First-principles data

r2SCAN+rVV10 run on cubic AgAt (F-43m) finished: unit-cell volume = 300.3 Å³, number of formula units Z = 4, volume per atom = 37.54 Å³
PET-OMAD-S (machine-learned potential) run on AlB2-type B2Nb (P6/mmm) finished: conventional cell volume (3 atoms) = 27.33 Å³
r2SCAN+rVV10 run on monoclinic AgKPS3 (C2/m) finished: conventional cell volume (Z = 4) = 565.2 Å³, volume per atom = 23.55 Å³
r2SCAN+rVV10 run on orthorhombic Cd6ClHS7Zn (Pmn21) finished: volume of the conventional unit cell (Z = 2) = 750.7 Å³, volume per atom = 23.46 Å³
vdW-DF-cx run on monoclinic S3SnTl2 (C2/m) finished: unit-cell volume (Z = 4) = 640.8 Å³
r2SCAN+rVV10 run on scheelite-type PbWO4 (I41/a) finished: volume of the unit cell = 354.7 Å³, number of formula units Z = 4
SevenNet-l3i5 (machine-learned potential) run on hexagonal AgGaU (P63/mmc) finished: volume of the unit cell = 120.0 Å³, number of formula units Z = 2, volume per atom = 20.00 Å³
r2SCAN run on α-O8V2Zn3 finished: unit-cell volume (Z = 4) = 575.6 Å³
PBEsol run on TaWGeSi3 (Amm2) finished: cell volume = 171.5 Å³, number of atoms in the cell = 12
r2SCAN run on monoclinic Ca2PbSn3Sr2Te8 (C2/m) finished: cell volume (Z = 2) = 1105 Å³
r2SCAN+rVV10 run on rhombohedral S2Sn (R-3m) finished: volume of the unit cell (hexagonal axes) = 209.7 Å³, number of atoms in the cell = 9
PET-MAD-S 1.6 (machine-learned potential) run on ZrSiO4 (Cmmm) finished: volume of the conventional unit cell (Z = 2) = 123.2 Å³, volume per atom = 10.27 Å³
r2SCAN+U run on monoclinic CsLiO12Si4V2 (C2/m) finished: unit cell volume = 504.0 Å³, number of atoms in the cell = 40
r2SCAN+U+rVV10 run on monoclinic Cl4VZn (P2/m) finished: unit-cell volume = 127.6 Å³, number of atoms in the cell = 6
PBEsol run on c-N4Zr3 (I-43d) finished: volume of the conventional unit cell (Z = 4) = 301.3 Å³
revTPSS run on tetragonal Ir2PtTi3 (P4/mmm) finished: unit cell volume = 88.98 Å³, number of atoms in the cell = 6, volume per atom = 14.83 Å³
PET-OMat-S+D3(BJ) (machine-learned potential) run on orthorhombic BeHg3Se2Te2 (Pmm2) finished: volume of the conventional unit cell (8 atoms) = 228.4 Å³, volume per atom = 28.55 Å³
WC run on tetragonal Fe (I4/mmm) finished: conventional cell volume = 20.72 Å³, number of atoms in the cell = 2
r2SCAN+U run on AgFe3O6 (P-31m) finished: unit-cell volume = 121.6 Å³, number of atoms in the cell = 10
r2SCAN+rVV10 run on Zn3In (Cmcm) finished: unit cell volume = 276.3 Å³, number of atoms in the cell = 16, volume per atom = 17.27 Å³
r2SCAN run on Cu8Ga7IrO16 (P1) finished: unit cell volume = 381.1 Å³, number of formula units Z = 1
BLYP run on bcc V finished: volume of the unit cell (2 atoms) = 27.68 Å³, volume per atom = 13.84 Å³
PET-OMAD-S (machine-learned potential) run on Ba3Si5 (P-62m) finished: unit-cell volume = 220.8 Å³, number of atoms in the cell = 8, volume per atom = 27.60 Å³
PET-MAD-S 1.6 (machine-learned potential) run on hexagonal PbS2Ta (P63/mmc) finished: unit cell volume = 176.5 Å³, number of atoms in the cell = 8
r2SCAN run on SiGe (Imm2) finished: volume of the unit cell = 255.8 Å³, number of formula units Z = 6
r2SCAN+rVV10 run on monoclinic CF4NTi4 (P2/m) finished: volume of the unit cell (10 atoms) = 109.6 Å³
r2SCAN run on TaNbTi2C3 (R3m) finished: unit cell volume (hexagonal axes) = 250.9 Å³, number of formula units Z = 3, volume per atom = 11.95 Å³
PBEsol run on rhombohedral B6Sb (R-3m) finished: cell volume V (hexagonal axes, Z = 6) = 430.0 Å³
r2SCAN run on rhombohedral CrF6Ga (R-3) finished: unit cell volume (hexagonal axes, Z = 3) = 277.8 Å³, volume per atom = 11.57 Å³
HSEsol run on monoclinic C2CaN2S2 (C2/c) finished: unit cell volume = 469.1 Å³, number of formula units Z = 4
MACE-MPA-0 (machine-learned potential) run on YIr5 (P6/mmm) finished: unit cell volume = 105.4 Å³, number of atoms in the cell = 6
SCAN run on CsCl-type MnV finished: unit cell volume (2 atoms) = 23.18 Å³